First-principles data

At the HSE06+SOC level, Ag$_{2}$SiTe$_{2}$Se (Cmc2$_{1}$, #36) shows an intrinsic σ/τ at 600 K of 0.00016 ×10¹⁸ per Ω m s and an intrinsic σ/τ at 900 K of 0.0078 ×10¹⁸ per Ω m s.
According to r²SCAN+SOC, strontium dihydride (SrH$_{2}$) (P6$_{3}$/mmc, #194) has an intrinsic σ/τ at 900 K of 0.00010 ×10¹⁸ per Ω m s.
According to HSE06+SOC, W$_{2}$MoSe$_{4}$S$_{2}$ (P3m1, #156) has an undoped electrical conductivity over relaxation time along the a axis at 600 K of 0.0022 ×10¹⁸ per Ω m s and an undoped electrical conductivity over relaxation time along the a axis at 900 K of 0.051 ×10¹⁸ per Ω m s.
According to r²SCAN+SOC, CsCu$_{3}$O$_{2}$ (P-3m1, #164) has an undoped electrical conductivity over relaxation time along the a axis at 900 K of 0.00039 ×10¹⁸ per Ω m s and a conductivity-to-relaxation-time ratio (undoped, c direction, 900 K) of 0.00011 ×10¹⁸ per Ω m s.
At the r²SCAN+SOC level, HfCoP (Pnma, #62) (remark: The undoped crystal's own electrons and holes change the coefficient by 10 μV/K or more up to 10²¹ per cm³ at 300 K, up to 10²¹ at 600 K and up to 10²¹ at 900 K, and the second set's often at heavier doping and lower temperature too. Those values, of which some even have their sign reversed, hang on the overlap, and on giving electrons and holes the same relaxation time. r2SCAN can close a real gap. HSE06 gives these bands no gap) shows a conductivity-to-relaxation-time ratio (undoped, c direction, 300 K) of 14 ×10¹⁸ per Ω m s, a conductivity-to-relaxation-time ratio (undoped, c direction, 600 K) of 23 ×10¹⁸ per Ω m s and a conductivity-to-relaxation-time ratio (undoped, c direction, 900 K) of 32 ×10¹⁸ per Ω m s.
According to r²SCAN+SOC, K$_{2}$PdSe$_{2}$ (Immm, #71) (remark: The undoped crystal's own electrons and holes change the coefficient by 10 μV/K or more up to 10¹⁹ per cm³ at 900 K, and the second set's often at heavier doping and lower temperature too. Those values, of which some even have their sign reversed, hang on the gap, and on giving electrons and holes the same relaxation time. r2SCAN usually makes a gap too narrow. HSE06 gives these bands a gap of 1.62 eV) has an intrinsic σ/τ at 600 K of 0.0011 ×10¹⁸ per Ω m s and an intrinsic σ/τ at 900 K of 0.057 ×10¹⁸ per Ω m s.
According to r²SCAN+SOC, Bi$_{3}$InSn$_{2}$Se$_{8}$ (C2/m, #12) (remark: The undoped crystal's own electrons and holes change the coefficient by 10 μV/K or more up to 10²⁰ per cm³ at 300 K, up to 10²⁰ at 600 K and up to 10²¹ at 900 K, and the second set's often at heavier doping and lower temperature too. Those values, of which some even have their sign reversed, hang on the gap, and on giving electrons and holes the same relaxation time. r2SCAN usually makes a gap too narrow. HSE06 gives these bands a gap of 0.08 eV) has an intrinsic σ/τ at 300 K of 1.4 ×10¹⁸ per Ω m s, an intrinsic σ/τ at 600 K of 4.0 ×10¹⁸ per Ω m s and an intrinsic σ/τ at 900 K of 6.6 ×10¹⁸ per Ω m s.
According to r²SCAN+SOC, Ag$_{2}$ZnGeTe$_{4}$ (I-4, #82) (remark: The undoped crystal's own electrons and holes change the coefficient by 10 μV/K or more up to 10¹⁹ per cm³ at 600 K and up to 10¹⁹ at 900 K, and the second set's often at heavier doping and lower temperature too. Those values, of which some even have their sign reversed, hang on the gap, and on giving electrons and holes the same relaxation time. r2SCAN usually makes a gap too narrow. HSE06 gives these bands a gap of 0.72 eV) has an undoped electrical conductivity over relaxation time along the a axis at 300 K of 0.0030 ×10¹⁸ per Ω m s, an undoped electrical conductivity over relaxation time along the a axis at 600 K of 0.17 ×10¹⁸ per Ω m s, an undoped electrical conductivity over relaxation time along the a axis at 900 K of 0.90 ×10¹⁸ per Ω m s, a conductivity-to-relaxation-time ratio (undoped, c direction, 300 K) of 0.0041 ×10¹⁸ per Ω m s, a conductivity-to-relaxation-time ratio (undoped, c direction, 600 K) of 0.18 ×10¹⁸ per Ω m s and a conductivity-to-relaxation-time ratio (undoped, c direction, 900 K) of 0.84 ×10¹⁸ per Ω m s.
At the r²SCAN+SOC level, Bi3InO7 (C2221) (remark: The undoped crystal's own electrons and holes change the coefficient by 10 μV/K or more up to 10¹⁹ per cm³ at 300 K, up to 10²⁰ at 600 K and up to 10²¹ at 900 K, and the second set's often at heavier doping and lower temperature too. Those values, of which some even have their sign reversed, hang on the gap, and on giving electrons and holes the same relaxation time. r2SCAN usually makes a gap too narrow. HSE06 gives these bands a gap of 0.39 eV) shows a conductivity-to-relaxation-time ratio (undoped, c direction, 300 K) of 0.088 ×10¹⁸ per Ω m s, a conductivity-to-relaxation-time ratio (undoped, c direction, 600 K) of 2.2 ×10¹⁸ per Ω m s and a conductivity-to-relaxation-time ratio (undoped, c direction, 900 K) of 7.0 ×10¹⁸ per Ω m s.
According to r²SCAN+SOC, silver tetrathioarsenate (Ag$_{3}$AsS$_{4}$) (Pmn2$_{1}$, #31) (remark: The undoped crystal's own electrons and holes change the coefficient by 10 μV/K or more up to 10¹⁹ per cm³ at 900 K, and the second set's often at heavier doping and lower temperature too. Those values hang on the gap, and on giving electrons and holes the same relaxation time. r2SCAN usually makes a gap too narrow. HSE06 gives these bands a gap of 1.56 eV) has an intrinsic σ/τ at 600 K of 0.0018 ×10¹⁸ per Ω m s and an intrinsic σ/τ at 900 K of 0.047 ×10¹⁸ per Ω m s.
According to r²SCAN+SOC, Rb$_{2}$As$_{3}$ (Fmmm, #69) (remark: The undoped crystal's own electrons and holes change the coefficient by 10 μV/K or more up to 10¹⁸ per cm³ at 600 K and up to 10¹⁹ at 900 K, and the second set's often at heavier doping and lower temperature too. Those values hang on the gap, and on giving electrons and holes the same relaxation time. r2SCAN usually makes a gap too narrow. HSE06 gives these bands a gap of 0.93 eV) has an intrinsic σ/τ at 600 K of 0.0093 ×10¹⁸ per Ω m s and an intrinsic σ/τ at 900 K of 0.14 ×10¹⁸ per Ω m s.
At the HSE06+SOC level, copper silver sulfide (AgCuS) (Cmcm, #63) shows an undoped electrical conductivity over relaxation time along the a axis at 600 K of 0.00029 ×10¹⁸ per Ω m s, an undoped electrical conductivity over relaxation time along the a axis at 900 K of 0.018 ×10¹⁸ per Ω m s, an intrinsic σ/τ along b at 900 K of 0.011 ×10¹⁸ per Ω m s, a conductivity-to-relaxation-time ratio (undoped, c direction, 600 K) of 0.00018 ×10¹⁸ per Ω m s and a conductivity-to-relaxation-time ratio (undoped, c direction, 900 K) of 0.0099 ×10¹⁸ per Ω m s.
At the HSE06+SOC level, Al2CTe (I-42d) shows an intrinsic σ/τ at 900 K of 0.0028 ×10¹⁸ per Ω m s.
According to r²SCAN+SOC, rhodium sesquioxide (Rh$_{2}$O$_{3}$) (Pbcn, #60) (remark: The undoped crystal's own electrons and holes change the coefficient by 10 μV/K or more up to 10¹⁸ per cm³ at 600 K and up to 10¹⁹ at 900 K, and the second set's often at heavier doping and lower temperature too. Those values, of which some even have their sign reversed, hang on the gap, and on giving electrons and holes the same relaxation time. r2SCAN usually makes a gap too narrow. HSE06 gives these bands a gap of 2.53 eV) has an undoped electrical conductivity over relaxation time along the a axis at 600 K of 0.0014 ×10¹⁸ per Ω m s, an undoped electrical conductivity over relaxation time along the a axis at 900 K of 0.053 ×10¹⁸ per Ω m s, an intrinsic σ/τ along b at 600 K of 0.00075 ×10¹⁸ per Ω m s, an intrinsic σ/τ along b at 900 K of 0.036 ×10¹⁸ per Ω m s, a conductivity-to-relaxation-time ratio (undoped, c direction, 600 K) of 0.0010 ×10¹⁸ per Ω m s and a conductivity-to-relaxation-time ratio (undoped, c direction, 900 K) of 0.046 ×10¹⁸ per Ω m s.
At the HSE06+SOC level, chalcopyrite-type BeSiP$_{2}$ shows an undoped electrical conductivity over relaxation time along the a axis at 900 K of 0.00014 ×10¹⁸ per Ω m s and a conductivity-to-relaxation-time ratio (undoped, c direction, 900 K) of 0.00014 ×10¹⁸ per Ω m s.
At the r²SCAN+SOC level, Sr8P5F (I-4) shows an undoped electrical conductivity over relaxation time along the a axis at 900 K of 0.00089 ×10¹⁸ per Ω m s and a conductivity-to-relaxation-time ratio (undoped, c direction, 900 K) of 0.0019 ×10¹⁸ per Ω m s.
According to HSE06+SOC, SrTa2N4 (Cmcm) has an undoped electrical conductivity over relaxation time along the a axis at 600 K of 0.00015 ×10¹⁸ per Ω m s, an undoped electrical conductivity over relaxation time along the a axis at 900 K of 0.013 ×10¹⁸ per Ω m s, an intrinsic σ/τ along b at 600 K of 6.7e-05 ×10¹⁸ per Ω m s, an intrinsic σ/τ along b at 900 K of 0.0056 ×10¹⁸ per Ω m s, a conductivity-to-relaxation-time ratio (undoped, c direction, 600 K) of 7.6e-05 ×10¹⁸ per Ω m s and a conductivity-to-relaxation-time ratio (undoped, c direction, 900 K) of 0.0056 ×10¹⁸ per Ω m s.
According to r²SCAN+SOC, SrZn2As2 (P-3m1) (remark: The undoped crystal's own electrons and holes change the coefficient by 10 μV/K or more up to 10¹⁹ per cm³ at 900 K, and the second set's often at heavier doping and lower temperature too. Those values hang on the gap, and on giving electrons and holes the same relaxation time. r2SCAN usually makes a gap too narrow. HSE06 gives these bands a gap of 1.05 eV) has an undoped electrical conductivity over relaxation time along the a axis at 300 K of 1.3e-05 ×10¹⁸ per Ω m s, an undoped electrical conductivity over relaxation time along the a axis at 600 K of 0.016 ×10¹⁸ per Ω m s, an undoped electrical conductivity over relaxation time along the a axis at 900 K of 0.23 ×10¹⁸ per Ω m s, a conductivity-to-relaxation-time ratio (undoped, c direction, 300 K) of 1.6e-06 ×10¹⁸ per Ω m s, a conductivity-to-relaxation-time ratio (undoped, c direction, 600 K) of 0.0025 ×10¹⁸ per Ω m s and a conductivity-to-relaxation-time ratio (undoped, c direction, 900 K) of 0.039 ×10¹⁸ per Ω m s.
At the r²SCAN+SOC level, AgCu$_{2}$SbS$_{4}$ (I-42m, #121) (remark: The undoped crystal's own electrons and holes change the coefficient by 10 μV/K or more up to 10¹⁹ per cm³ at 300 K, up to 10²⁰ at 600 K and up to 10²⁰ at 900 K, and the second set's often at heavier doping and lower temperature too. Those values, of which some even have their sign reversed, hang on the gap, and on giving electrons and holes the same relaxation time. r2SCAN usually makes a gap too narrow. HSE06 gives these bands a gap of 0.72 eV) shows an undoped electrical conductivity over relaxation time along the a axis at 300 K of 0.34 ×10¹⁸ per Ω m s, an undoped electrical conductivity over relaxation time along the a axis at 600 K of 1.3 ×10¹⁸ per Ω m s, an undoped electrical conductivity over relaxation time along the a axis at 900 K of 3.3 ×10¹⁸ per Ω m s, a conductivity-to-relaxation-time ratio (undoped, c direction, 300 K) of 0.75 ×10¹⁸ per Ω m s, a conductivity-to-relaxation-time ratio (undoped, c direction, 600 K) of 2.0 ×10¹⁸ per Ω m s and a conductivity-to-relaxation-time ratio (undoped, c direction, 900 K) of 3.8 ×10¹⁸ per Ω m s.
According to HSE06+SOC, MgHfPt$_{2}$Sb$_{2}$ (I-42d, #122) has an intrinsic σ/τ at 300 K of 0.10 ×10¹⁸ per Ω m s, an intrinsic σ/τ at 600 K of 0.53 ×10¹⁸ per Ω m s and an intrinsic σ/τ at 900 K of 1.3 ×10¹⁸ per Ω m s.
At the r²SCAN+SOC level, zincblende cadmium(II) sulfide shows an intrinsic σ/τ at 900 K of 0.00057 ×10¹⁸ per Ω m s.
According to r²SCAN+SOC, lisiguangite (BiCuPtS$_{3}$) (remark: The undoped crystal's own electrons and holes change the coefficient by 10 μV/K or more up to 10¹⁹ per cm³ at 600 K and up to 10²⁰ at 900 K, and the second set's often at heavier doping and lower temperature too. Those values, of which some even have their sign reversed, hang on the gap, and on giving electrons and holes the same relaxation time. r2SCAN usually makes a gap too narrow) has an undoped electrical conductivity over relaxation time along the a axis at 300 K of 0.00011 ×10¹⁸ per Ω m s, an undoped electrical conductivity over relaxation time along the a axis at 600 K of 0.041 ×10¹⁸ per Ω m s, an undoped electrical conductivity over relaxation time along the a axis at 900 K of 0.38 ×10¹⁸ per Ω m s, an intrinsic σ/τ along b at 300 K of 0.00042 ×10¹⁸ per Ω m s, an intrinsic σ/τ along b at 600 K of 0.093 ×10¹⁸ per Ω m s and an intrinsic σ/τ along b at 900 K of 0.64 ×10¹⁸ per Ω m s.
According to HSE06+SOC, AuGa$_{5}$Te$_{8}$ (C2, #5) has an intrinsic σ/τ at 300 K of 0.00014 ×10¹⁸ per Ω m s, an intrinsic σ/τ at 600 K of 0.034 ×10¹⁸ per Ω m s and an intrinsic σ/τ at 900 K of 0.30 ×10¹⁸ per Ω m s.
According to r²SCAN+SOC, Cd$_{5}$TeS$_{4}$ (I-4m2, #119) (remark: The undoped crystal's own electrons and holes change the coefficient by 10 μV/K or more up to 10¹⁸ per cm³ at 900 K, and the second set's often at heavier doping and lower temperature too. Those values hang on the gap, and on giving electrons and holes the same relaxation time. r2SCAN usually makes a gap too narrow. HSE06 gives these bands a gap of 1.21 eV) has an undoped electrical conductivity over relaxation time along the a axis at 600 K of 0.0020 ×10¹⁸ per Ω m s, an undoped electrical conductivity over relaxation time along the a axis at 900 K of 0.052 ×10¹⁸ per Ω m s, a conductivity-to-relaxation-time ratio (undoped, c direction, 600 K) of 0.0016 ×10¹⁸ per Ω m s and a conductivity-to-relaxation-time ratio (undoped, c direction, 900 K) of 0.040 ×10¹⁸ per Ω m s.
At the HSE06+SOC level, bismuth(III) telluride (Bi$_{2}$Te$_{3}$) (R3m, #160) shows an undoped electrical conductivity over relaxation time along the a axis at 300 K of 0.039 ×10¹⁸ per Ω m s, an undoped electrical conductivity over relaxation time along the a axis at 600 K of 1.1 ×10¹⁸ per Ω m s, an undoped electrical conductivity over relaxation time along the a axis at 900 K of 3.8 ×10¹⁸ per Ω m s, a conductivity-to-relaxation-time ratio (undoped, c direction, 300 K) of 0.0069 ×10¹⁸ per Ω m s, a conductivity-to-relaxation-time ratio (undoped, c direction, 600 K) of 0.18 ×10¹⁸ per Ω m s and a conductivity-to-relaxation-time ratio (undoped, c direction, 900 K) of 0.77 ×10¹⁸ per Ω m s.
According to HSE06+SOC, Ge$_{3}$TeSe$_{2}$ (P2$_{1}$/m, #11) has an intrinsic σ/τ at 300 K of 0.00065 ×10¹⁸ per Ω m s, an intrinsic σ/τ at 600 K of 0.097 ×10¹⁸ per Ω m s and an intrinsic σ/τ at 900 K of 0.62 ×10¹⁸ per Ω m s.
According to HSE06+SOC, Y$_{3}$NTe$_{3}$ (P2$_{1}$/c, #14) has an intrinsic σ/τ at 900 K of 0.00026 ×10¹⁸ per Ω m s.
At the HSE06+SOC level, Y$_{4}$N$_{2}$Te$_{2}$Se (C2/m, #12) shows an intrinsic σ/τ at 600 K of 0.00036 ×10¹⁸ per Ω m s and an intrinsic σ/τ at 900 K of 0.019 ×10¹⁸ per Ω m s.
According to HSE06+SOC, Ca$_{2}$ZnPN (P2$_{1}$/m, #11) has a ratio of electrical conductivity to relaxation time along the highest-conductivity axis at 900 K without doping of 0.00086 ×10¹⁸ per Ω m s, an undoped electrical conductivity normalised by relaxation time τ (second principal axis, 900 K) of 0.00015 ×10¹⁸ per Ω m s and an undoped electrical conductivity over relaxation time along the third principal axis at 900 K of 0.00011 ×10¹⁸ per Ω m s.
According to HSE06+SOC, WMoSe$_{4}$ (P-6m2, #187) has an undoped electrical conductivity over relaxation time along the a axis at 600 K of 3.9e-05 ×10¹⁸ per Ω m s, an undoped electrical conductivity over relaxation time along the a axis at 900 K of 0.0050 ×10¹⁸ per Ω m s, a conductivity-to-relaxation-time ratio (undoped, c direction, 600 K) of 1.6e-05 ×10¹⁸ per Ω m s and a conductivity-to-relaxation-time ratio (undoped, c direction, 900 K) of 0.0020 ×10¹⁸ per Ω m s.
According to HSE06+SOC, LaSc3S6 (P21/m) has an intrinsic σ/τ at 900 K of 0.00057 ×10¹⁸ per Ω m s.
At the r²SCAN+SOC level, Cu$_{2}$MgSiSe$_{4}$ (I-42m, #121) shows an intrinsic σ/τ at 900 K of 0.0039 ×10¹⁸ per Ω m s.